HfZrB4 (P6/mmm); mBEEF; volume of the unit cell 59.50 Å³; number of atoms in the cell 6; volume per atom 9.917 Å³
Sc₂TcRu intermetallic (No. 225); r2SCAN; volume of the unit cell 265.9 Å³; number of atoms in the cell 16
rhombohedral Al4C3 (R-3m); PBE; volume of the unit cell (hexagonal axes) 242.5 Å³; number of formula units Z 3
magnesium zinc oxide (MgZn₄O₅) (No. 156); r2SCAN+rVV10; volume of the unit cell 234.8 Å³; number of formula units Z 2
Ti₃C₂Ge (No. 194); PET-OMAD-S (machine-learned potential); volume of the unit cell (Z = 2) 144.0 Å³
copper zinc oxide (CuZnO₂) (No. 187); MACE-MPA-0 (machine-learned potential); volume of the unit cell (4 atoms) 45.48 Å³
Lu₆CoBi₂ intermetallic (No. 189); PBEsol; volume of the unit cell (9 atoms) 222.8 Å³
barium palladium antimonide (BaPd₂Sb) (No. 166); revTPSS; volume of the unit cell (hexagonal axes) 301.6 Å³; number of formula units Z 3
copper indium oxide (CuIn₅O₈) (No. 216); MACE-MPA-0 (machine-learned potential); volume of the unit cell (Z = 4) 776.2 Å³; volume per atom 13.86 Å³
Zn₆S₅Se (No. 12); r2SCAN; volume of the unit cell 399.6 Å³; number of formula units Z 2
HfZrTi2O8 (C2/m); PBE; volume of the unit cell 282.6 Å³; number of formula units Z 2; volume per atom 11.77 Å³
potassium mercury rhodium chloride (KHg₂RhCl₈) (No. 2); r2SCAN+rVV10; volume of the unit cell 303.8 Å³; number of atoms in the cell 12
CsLu2F7 (R-3m); r2SCAN; volume of the unit cell (hexagonal axes) 483.9 Å³; number of formula units Z 3
barium yttrium bismuth sulfide (Ba₂Y₂Bi₂S) (No. 139); PET-OMat-S (machine-learned potential); volume of the unit cell 498.4 Å³; number of atoms in the cell 14
copper hafnium selenide (Cu₂HfSe₃) (No. 12); PET-OMat-S (machine-learned potential); volume of the unit cell 509.4 Å³; number of formula units Z 4
C₆H₁₀N₄O (No. 2); r2SCAN+rVV10; volume of the unit cell 409.9 Å³; number of formula units Z 2